Within r²SCAN+SOC, cubic HfMn4Mo [F-43m] is found to have a magnetic anisotropy energy density of 0.65 MJ/m³ and a magnetic anisotropy energy (MAE) of 0.091 meV per magnetic atom.
Within r2SCAN meta-GGA, monoclinic CrNi3P4 [Pm] is found to have an electron occupation of the 3d subshell per chromium atom of 5.4, a chromium 3d band centre (filled states only, Fermi level at zero) of -2.70 eV, an electron occupation of the 3d subshell per nickel atom of 8.8, a nickel 3d band centre (filled states only, Fermi level at zero) of -3.07 eV, an electron occupation of the 3p subshell per phosphorus atom of 3.6 and a phosphorus 3p band centre (filled states only, Fermi level at zero) of -5.10 eV.
Within BLYP, KCuS [Cmcm] (remark: doubtful: it includes the strain energy of another functional's geometry) is found to have an E_f of -0.84 eV per atom.
Within HSE06 hybrid DFT, monoclinic Ca2InLaTe4 [P2/m] is found to have a calculated direct gap Eg^dir of 0.78 eV, a calculated E_gap with SO coupling of 0.22 eV and a calculated minimum direct band gap with spin-orbit coupling of 0.76 eV.
rhombohedral Bi2FeO6Pb [R3] (R3 order with 100% unlike pairs) was studied in PBEsol+DMFT, where its long-time d-shell moment in the paramagnet (maximum over sites) equals 4.599 μ_B and its max. instantaneous d moment equals 4.644 μ_B.
monoclinic La8PdZn2 [C2/m] was studied in r2SCAN meta-GGA, where its stiffness matrix element C46 equals -0.4 GPa.
A neutral V vacancy in VOF3 [P21/c] (V-rich) was studied in r²SCAN+rVV10, where its formation energy without structural relaxation equals 18.95 eV and its variation of the total magnetic moment equals 1 μ_B.
Within r²SCAN+rVV10, amorphous As22Ge29Te49 (remark: a learned potential made the glass) is found to have a material density of 5.33 g/cm3.
the triclinic CaB2O(OH)6·2H2O(100) surface [P-1] (H termination above O, from the bulk band edges) was studied in r²SCAN+rVV10, where its CBM depth below vacuum equals 1.05 eV.
Within r2SCAN meta-GGA, orthorhombic Cu3Pd3Pt2 [Immm] is found to have an unscreened Drude plasma frequency ħω_p of 5.30 eV, a minimum unscreened plasma energy over polarizations of 4.68 eV, a LSPR quality factor −ε′/ε″ (λ = 633 nm) of 0.78, a solar energy absorption of an opaque layer of 28 %, a visible light transmission (VLT) through a 10 nm film of 23 % and a hyperbolic window width of 0.00 eV.
The 119Sn Mössbauer spectrum of monoclinic SnY2Zn [P2_1/m] was studied in r2SCAN meta-GGA, where its tin isomer shift referenced to SnO2 or CaSnO3 equals 1.76 mm/s, its Sn quadrupole splitting equals -0.28 mm/s, its Vzz(Sn) equals 3.04 ×10²¹ V/m² and its (Vxx − Vyy)/Vzz at the Sn site equals 0.85.
Within r2SCAN meta-GGA, hexagonal GeHfZr [P-62m] is found to have a bulk modulus K of 135 GPa.
A neutral vacant Au site (VAu) in tetragonal ordered LaAu2Ga1.5Al0.5 [P-4m2] (site 1a at 0 0 0, Au-rich) was studied in r2SCAN meta-GGA, where its formation energy without structural relaxation equals 1.46 eV.
Within r2SCAN meta-GGA, Mg2CdZnO4 [I-42m] (at 300 K) is found to have a median mean free path of heat-carrying phonons of 72 nm, a median vg of heat-carrying phonons of 3.5 km s⁻¹ and a median phonon scattering time for heat-carrying modes of 23 ps.
tetragonal Ba2C2Os [I4/mmm] was studied in r2SCAN meta-GGA, where its volume per atom equals 28.6 A^3/atom.
monoclinic CoF4Na [P2_1/c] was studied in HSE06 hybrid DFT, where its largest sphere-integrated Co moment magnitude equals 3.15 μ_B and its largest sphere-integrated F moment magnitude equals 0.15 μ_B.
Within r²SCAN+rVV10 shifted to the HSE06 gap, monoclinic Cu2K2Se4Th [C2/m] is found to have a calculated excess of the optical onset over the energy gap of 0.64 eV, a direct-transition absorption onset at α = 10 × 10⁴ cm⁻¹ of 3.14 eV, a direct absorption coefficient at 589 nm of 0.70 per μm and an ideal PCE at 0.5 μm absorber thickness (direct transitions only) of 14.9 %.
cubic GeSr2 [Fm-3m] (temperature: 600, bands: hse06, carriers: electrons, doping: 19) was studied in phonons at Γ and the response to a field (r²SCAN), where its zero-frequency dielectric constant ε(0) given to AMSET equals 16.2 and its polar phonon effective energy ħω_eff equals 20 meV.
Within r²SCAN+rVV10, the 119Sn Mössbauer spectrum of RbKSnS3 [P-1] is found to have a tin isomer shift referenced to SnO2 or CaSnO3 of 1.29 mm/s, a Sn quadrupole splitting of 1.34 mm/s, a Vzz(Sn) of 14.0 ×10²¹ V/m² and a (Vxx − Vyy)/Vzz at the Sn site of 1.
A random alloy of Sn0.952Nb0.048Se2 [P-3m1] was studied in r²SCAN+rVV10, where its volume per atom equals 26.3 A^3/atom.
trigonal BaNdNpO6 [P-31c] was studied in HSE06 hybrid DFT (remark: 4f levels left out), where its calculated energy band gap equals 3.21 eV.
Within HSE06 hybrid DFT, cubic ordered LaGa0.125Al0.875O3 [Pm-3m] is found to have a calculated E_gap with SO coupling of 4.83 eV.
Within BEEF-vdW, Hf2ZrTiS4Se4 [C2/m] is found to have a volume per atom of 25.2 A^3/atom.
rhombohedral C2NbTi [R3m] was studied in SevenNet-0 (machine-learned potential), where its lowest zone-center optical phonon frequency (negative if imaginary) equals 153.0 cm^-1.